Computed values

formula; space group; case; functional; remark; result
IrPt2Pd; P4/mmm; -; DFT-PBEsol; -; lowest zone-center optical phonon frequency (negative if imaginary) 88.99 cm⁻¹
zincblende SiGe; F-43m, No. 216; P_Si–Sb_Si, modeled as an ordered alloy; DFT-r2SCAN; -; E(d = 5.55 Å) − E(nearest pair) for q = +2 (lowest found) -0.07 eV
Fr2KAmF6; Fm-3m; -; DFT-HSE06; -; computed E_gap 3.69 eV
aluminium nitride; -; V_N–H_i; DFT-HSE06; at or just beyond a band edge in HSE06; "(2−/3−) thermodynamic transition level above the valence band edge 5.89 eV; (2−/3−) thermodynamic transition level below the conduction band edge -0.29 eV"